With an optimally tuned hybrid (PBE-based), we obtain for Ag2HgGeSeS3 (space group Pc, monoclinic) a tuned share of exact exchange at short range of 24.9 % and a spread of the Wannier function that it's tuned on of 2.26 Å².
With an optimally tuned hybrid (PBE-based), we obtain for Tl2Re3S6 (space group C2/c, monoclinic) a tuned share of exact exchange at short range of 19.3 % and a spread of the Wannier function that it's tuned on of 2.97 Å².
Calculations on PbBi2Sc2SnO12 (space group Cmm2) with an optimally tuned hybrid (PBE-based) yield a tuned share of exact exchange at short range of 22.8 % and a spread of the Wannier function that it's tuned on of 0.95 Å².
Calculations on Cs4Rb2MgV2O8Te (space group P-3m1, trigonal) with an optimally tuned hybrid (PBE-based) yield a tuned share of exact exchange at short range of 44.4 % and a spread of the Wannier function that it's tuned on of 3.93 Å².
Calculations on Ba2Cu2ZrSe5 (space group C2/m, monoclinic) with an optimally tuned hybrid (PBE-based) yield a tuned share of exact exchange at short range of 35.8 % and a spread of the Wannier function that it's tuned on of 2.94 Å².
With an optimally tuned hybrid (PBE-based), we obtain for Ga2Al4O9 (space group C2/m, monoclinic) a tuned share of exact exchange at short range of 32.5 % and a spread of the Wannier function that it's tuned on of 0.90 Å².
With an optimally tuned hybrid (PBE-based), we obtain for Cd3BeTe4 (space group P-43m, cubic) a tuned share of exact exchange at short range of 33.8 % and a spread of the Wannier function that it's tuned on of 3.52 Å².